Computed values

POI₃ [Pmn2₁] | rev-vdW-DF2 | unit cell volume 366.5 Å³ | number of atoms in the cell 10